First-principles data

| formula | symmetry | case | functional | remark | calculated band gap [eV] |
|---|---|---|---|---|---|
| full-Heusler TiRu2Ga | - | - | r²SCAN-L | - | 0.00 |
| monoclinic CaAsH | P21/m, monoclinic | using the SrAsH cell parameters | GW (G0W0@r²SCAN) | - | 2.18 |
| triclinic C18H18ClN3O4 | P1, triclinic | - | HSE06 | - | 4.02 |
| hexagonal intermetallic Zr5Al4 | P63/mcm, hexagonal | - | r2SCAN | - | 0.00 |
| tetragonal InAl2BN4 | P-42m, tetragonal | +2.4% [001] uniaxial strain | BLYP | - | 2.30 |
| orthorhombic intermetallic TiRhAl4 | Cmmm, orthorhombic | - | HSE06 | - | 0.00 |
| rhombohedral NaUN2 (sodium uranium nitride) | R-3m, rhombohedral | - | r2SCAN | - | 0.82 |
| tetragonal Mo2RuRh3Si2 (molybdenum ruthenium rhodium silicide) | I4mm, tetragonal | uniaxial ε_[110] = -2.4%, ε_⊥ = 0 | HSE06 | - | 0.00 |
| Ba6Si2OS | P21/c | - | HSE06 | - | 1.13 |
| monoclinic Cu2CdSnSeTe3 | Cm, monoclinic | -3% [010] uniaxial strain | HSE06 | doubtful | 0.65 |
| orthorhombic PuBr2Cl2 | Cmmm, orthorhombic | - | HSE06 | - | 2.12 |
| α-Mg2V2O7 | - | - | HSE06 | - | 4.80 |
| orthorhombic intermetallic Ta2PtPd | Amm2, orthorhombic | - | HISS | - | 0.00 |
| orthorhombic intermetallic IrAg2Zn8 | Immm, orthorhombic | - | r2SCAN | - | 0.00 |
| tetragonal intermetallic Cu2IrGa | P4/mmm, tetragonal | - | HSE06 | - | 0.00 |
| monoclinic Li2CaAsP | Cm, monoclinic | - | PBEsol | doubtful: it relaxed to a cell whose proportions differ from the given one's by over 8% | 0.00 |